- rhombohedral Ru3TiBa4O12 [R-3m, No. 166], under 7.5 GPa: PBEsol+DMFT coefficient of the T-linear term in the electronic heat capacity 139.98 mJ/(mol K²)
- NbTiO4, (110)-cut slab, approximately 7 Å in thickness, {100}-oriented in the parent tetragonal frame, sulfur in place of the outermost oxygen: PBEsol+DMFT coefficient of the T-linear term in the electronic heat capacity 9.144 mJ/(mol K²)
- tetragonal Cu8Co (101) surface [I4/mmm, No. 139], film 9.7 angstroms in thickness: PBEsol+DMFT coefficient of the T-linear term in the electronic heat capacity 33.210 mJ/(mol K²)
- tetragonal Mg3AuRh4 [P4/mmm, No. 123]: PBEsol+DMFT coefficient of the T-linear term in the electronic heat capacity 28.456 mJ/(mol K²)
- trigonal Ti2HfTe6 [P-31m, No. 162]: PBEsol+DMFT coefficient of the T-linear term in the electronic heat capacity 10.188 mJ/(mol K²)
- ZrCo4P2 [P42/mnm]: PBEsol+DMFT coefficient of the T-linear term in the electronic heat capacity 31.668 mJ/(mol K²)
- V2MoCrN4 [P-6m2]: PBEsol+DMFT coefficient of the T-linear term in the electronic heat capacity 12.424 mJ/(mol K²)
- tetragonal InIr2Ti [I4/mmm, No. 139]: PBEsol+DMFT coefficient of the T-linear term in the electronic heat capacity 2.748 mJ/(mol K²)